Computed values

NbIr4 (I4/m) was studied in PET-OMat-S (machine-learned potential), where its volume of the conventional unit cell (Z = 2) equals 151.5 Å³.